DFT (r2SCAN) predicts that Cu<sub>2</sub>CdSiTeS<sub>3</sub> [#8] (calculated at 300 K) has an ω at 50% κ<sub>ph</sub> accumulation (100 nm grains) of 37 1/cm and an ω at 90% κ<sub>ph</sub> accumulation (100 nm grains) of 71 1/cm.

r²SCAN+U predicts that Ca3Mn2Si4O14 [C2/c] (at 600 K) has an ω at 50% κ<sub>ph</sub> accumulation (100 nm grains) of 101 1/cm and an ω at 90% κ<sub>ph</sub> accumulation (100 nm grains) of 532 1/cm.

DFT (r2SCAN) predicts that CuAuSe<sub>2</sub>S<sub>2</sub> [#11] (calculated at 600 K) has an ω at 50% κ<sub>ph</sub> accumulation (100 nm grains) of 41 1/cm and an ω at 90% κ<sub>ph</sub> accumulation (100 nm grains) of 80 1/cm.

DFT (r2SCAN) gives CaRu<sub>2</sub>O<sub>6</sub> [#62] (calculated at 300 K) an ω at 50% κ<sub>ph</sub> accumulation (100 nm grains) of 93 1/cm and an ω at 90% κ<sub>ph</sub> accumulation (100 nm grains) of 255 1/cm.

r²SCAN+rVV10 gives Mo2TeSeS2 [P3m1] (at 300 K) an ω at 50% κ<sub>ph</sub> accumulation (100 nm grains) of 102 1/cm and an ω at 90% κ<sub>ph</sub> accumulation (100 nm grains) of 163 1/cm.

DFT (r2SCAN) predicts that GaAlTeO<sub>6</sub> [#102] (calculated at 300 K) has an ω at 50% κ<sub>ph</sub> accumulation (100 nm grains) of 132 1/cm and an ω at 90% κ<sub>ph</sub> accumulation (100 nm grains) of 293 1/cm.

r²SCAN+rVV10 predicts that CdIn<sub>4</sub>P<sub>4</sub>Se [#160] (calculated at 300 K) has an ω at 50% κ<sub>ph</sub> accumulation (100 nm grains) of 66 1/cm and an ω at 90% κ<sub>ph</sub> accumulation (100 nm grains) of 115 1/cm.

DFT (r2SCAN) gives AgRhGeS4 [Imma] (at 600 K) an ω at 50% κ<sub>ph</sub> accumulation (100 nm grains) of 54 1/cm and an ω at 90% κ<sub>ph</sub> accumulation (100 nm grains) of 186 1/cm.

DFT (r2SCAN) predicts that Ca<sub>2</sub>ScTaO<sub>6</sub> [#11] (calculated at 600 K) has an ω at 50% κ<sub>ph</sub> accumulation (100 nm grains) of 84 1/cm and an ω at 90% κ<sub>ph</sub> accumulation (100 nm grains) of 360 1/cm.

r²SCAN+U gives Zn2CrV3O8 [R-3] (at 600 K) an ω at 50% κ<sub>ph</sub> accumulation (100 nm grains) of 100 1/cm and an ω at 90% κ<sub>ph</sub> accumulation (100 nm grains) of 248 1/cm.

DFT (r2SCAN) predicts that MgInCr<sub>4</sub>Se<sub>8</sub> [#216] (calculated at 300 K) has an ω at 50% κ<sub>ph</sub> accumulation (100 nm grains) of 53 1/cm and an ω at 90% κ<sub>ph</sub> accumulation (100 nm grains) of 118 1/cm.

DFT (r2SCAN) predicts that monoclinic neodymium orthoniobate (calculated at 300 K) has an ω at 50% κ<sub>ph</sub> accumulation (100 nm grains) of 86 1/cm and an ω at 90% κ<sub>ph</sub> accumulation (100 nm grains) of 358 1/cm.

DFT (r2SCAN) predicts that lead tetraborate [#31] (calculated at 600 K) has an ω at 50% κ<sub>ph</sub> accumulation (100 nm grains) of 234 1/cm and an ω at 90% κ<sub>ph</sub> accumulation (100 nm grains) of 642 1/cm.

r²SCAN+rVV10 gives SrMgSe<sub>2</sub> [#166] (calculated at 300 K) an ω at 50% κ<sub>ph</sub> accumulation (100 nm grains) of 87 1/cm and an ω at 90% κ<sub>ph</sub> accumulation (100 nm grains) of 147 1/cm.

DFT (r2SCAN) gives Pb<sub>2</sub>(BO<sub>3</sub>)F [#176] (calculated at 300 K) an ω at 50% κ<sub>ph</sub> accumulation (100 nm grains) of 27 1/cm and an ω at 90% κ<sub>ph</sub> accumulation (100 nm grains) of 196 1/cm.

r²SCAN+rVV10 predicts that Ba4SnP4 [P42/nmc] (at 600 K) has an ω at 50% κ<sub>ph</sub> accumulation (100 nm grains) of 31 1/cm and an ω at 90% κ<sub>ph</sub> accumulation (100 nm grains) of 79 1/cm.